Computed values

| crystal | space group | system | method | remark | result |
|---|---|---|---|---|---|
| orthorhombic Ca3AsN | - | substitutional Se on the As site (Se(As)) | r2SCAN with HSE06 band edges | further charges may be stable | donor level (+/0) above Ev 1.69 eV; donor ionization energy (+/0) 0.01 eV |
| Cu9Mg3La2 | C222, No. 21 | - | DFT (r2SCAN) | - | N(EF) 0.42 per eV per atom |
| Al4Ga5 | I4/mmm, No. 139 | - | DFT (r2SCAN) | - | N(EF) 0.38 per eV per atom |
| wurtzite AlN | P63mc | S on N's site next to a vacancy of Al | hybrid DFT (HSE06) | S_N–v_Al can rearrange into a lower defect; v_Al can rearrange into a lower defect | association energy (positive means attraction) for Fermi energy at the valence band edge 1.14 eV; association energy (positive means attraction) for Fermi energy at mid-gap 3.29 eV; association energy (positive means attraction) for Fermi energy at the conduction band edge 3.03 eV; association energy (positive means attraction) for neutral defects 5.86 eV |